Computed values

At the r²SCAN+rVV10 level, Sr3AlP3 (Pnma, no. 62) (at 300 K) shows a lattice component of thermal conductivity (κ_l) of 2.7 W/(m K), a k_L (no isotope scattering) of 2.7 W/(m K), a lattice thermal conductivity at a crystallite size of 100 nm of 1.9 W/(m K), a lattice thermal diffusivity of 1.8 mm²/s, a constant-volume heat capacity of 1.47 MJ/(m³ K) and a mode-heat-capacity-weighted average anharmonic linewidth as a percentage of frequency of 1.6.
According to strained cells' levels (r²SCAN, without spin-orbit coupling), HgCd2Te3 (Cmc21) (temperature: 600, bands: hse06, carriers: holes, doping: 19) has a hole deformation potential Ξ_h of 2.4 eV.
At the HSE06 level, Rb2CoRh2S4 (Fmmm, no. 69) shows a computed E_gap of 1.1 eV.
At the BEEF-vdW level, Pt5RuZn4 (P4/mmm, no. 123) shows a density of electronic states g(E) within roughly 0.2 eV on either side of the Fermi level of 0.560 states/eV per atom.
At the HSE06 level, Li3NpV2S6 (C2/m, no. 12) shows a computed E_gap of 1.4 eV.
At the PBEsol level, YAuZn2Ge (I4mm) shows a V/N of 18 A^3/atom.
At the AM05 level, Fe substituting for Hg in Cu2HgSiS4 (Pmn21) (1 in 4) (remark: doubtful) shows a computed widest band gap in the vicinity of the Fermi level of 0.322 eV.
According to HSE06, NaSr2AcO4 (P2/m, no. 10) has a computed minimum direct energy gap of 4.14 eV, a computed SOC-corrected band gap of 3.95 eV and a computed smallest direct gap including spin–orbit coupling (SOC) of 4.09 eV.
At the r²SCAN+rVV10 level, NaBa3TaS6 (R-3c, no. 167) (at 600 K) shows a phonon frequency below which 50% of the heat is carried for a grain size of 100 nm of 39 cm⁻¹ and a phonon frequency below which 90% of the heat is carried for a grain size of 100 nm of 103 cm⁻¹.
At the r²SCAN+rVV10 level, RbLiNpSe3 (Cmcm, no. 63) shows a formation energy per atom of -1.6 eV per atom.
At the r²SCAN+rVV10 level, C3H8O6P2Zn (P21/c) shows an elastic modulus c46 of -1.4 GPa.
At the r2SCAN level, Ca10(PO4)6S (P-3) shows a distance to the convex hull of 0.0 meV per atom, an energy of cohesion of 5.86 eV per atom and a mass per unit volume of 3.15 g cm⁻³.
At the r2SCAN level, Ba7Pt(BO3)6 (R-3, no. 148) shows an average Bader charge of Ba of 1.63 e, an average Bader charge of Pt of 1.63 e, an average Bader charge of B of 2.39 e and an average Bader charge of O of -1.52 e.
At the r²SCAN+rVV10 level, barium trisulfide (Aea2, no. 41) shows a highest lattice vibrational frequency of 478 cm⁻¹, a highest zone-centre LO frequency of 478 cm⁻¹, an average phonon frequency of 186 cm⁻¹, a Debye temperature from the mean lattice vibrational frequency of 356 K, a widest phononic band gap of 205 cm⁻¹ and a vibrational energy at 0 K of 34.5 meV per atom.
According to r²SCAN+rVV10, a Na (110)/layered boron nitride-type BN (0001) stack has an interfacial distance of 4.08 Å.
According to r2SCAN, La2YPd2 (P4/mbm, no. 127) has a formation energy per atom of -0.7 eV per atom.
At the r²SCAN+D4 level, ZnAlGaO4 (Imma, no. 74) shows a maximum phonon frequency at Γ (simulation cell) of 749.2 cm⁻¹ and a ΔH_mix relative to ZnGa2O4 (Fd-3m) and ZnAl2O4 (Fd-3m) of 7.521 meV per atom.
According to r²SCAN+rVV10, NiPd3Se8 (C2/m, no. 12) has a number of 3d electrons per nickel atom in filled states of 8.6, an E_F-referenced center of mass of the occupied Ni 3d partial DOS of -2.76 eV, a number of 4d electrons per palladium atom in filled states of 8.7, an E_F-referenced center of mass of the occupied Pd 4d partial DOS of -4.03 eV, a number of 4p electrons per selenium atom in filled states of 4.3 and an E_F-referenced center of mass of the occupied Se 4p partial DOS of -3.65 eV.
According to r2SCAN, NiRu3P4 (Pm, no. 6) has an electronic DOS at the Fermi energy of 0.27 per eV per atom.
According to r2SCAN, MnGa2Se2S2 (P1) (remark: without LO-TO splitting) has a highest-frequency Γ mode without LO–TO splitting of 342 cm⁻¹.
According to HSE06 + SOC, InAs0.625P0.375/In0.25Al0.75As0.625P0.375 on InP(001) has a conduction band offset ΔE_c (positive if lower in InAs0.625P0.375) of 0.639 eV, a valence band offset ΔE_v (positive if lower in In0.25Al0.75As0.625P0.375) of 0.310 eV, a computed band gap E_g of InAs0.625P0.375 of 0.697 eV and a computed band gap E_g of In0.25Al0.75As0.625P0.375 of 1.646 eV.
When Pd2Si (P-62m) is measured, the formation enthalpy is -240 kJ/mol (298 K). At the RPBE level, Pd2Si (P-62m) shows a formation energy per atom of -0.7 eV per atom.
At the r2SCAN level, La6Al2O (Fm-3m, no. 225) shows an average Bader charge of La of 0.88 e, an average Bader charge of Al of -1.71 e and an average Bader charge of O of -1.46 e.
At the r²SCAN + SOC level, PdPt3Ag2 (P-3m1, no. 164) shows a magnetocrystalline anisotropy K of -0.63 MJ/m³, a magnetic anisotropy energy (MAE) of -0.37 meV per magnetic atom and a spin part of the magnetisation of 0.07 T.